ZrTaSb (No. 139)
functional: r2SCAN
calculated density: 10.35 g cm⁻³
E_compound − E_competing phases: 13 meV per atom
cohesive energy: 5.94 eV/atom
density of states at the Fermi energy: 0.45 per eV per atom

beta-gallium(III) oxide (No. 12), Ti-Li pair (Ti_Ga–Li_Ga)
functional: HSE06
μ_spin(q = +1): 2 μB
μ_spin(q = 0): 1 μB
μ_spin(q = -1): 0 μB

NH4TiOF3 (No. 28)
functional: r2SCAN and r2SCAN+rVV10
max. electronic part of the linear EO coefficient r: 1.18 pm/V

rubidium hydrogen sulfate (No. 7)
functional: r2SCAN
NN H–O separation: 0.99 angstrom
NN S–O separation: 1.45 angstrom
NN Rb–O separation: 2.90 angstrom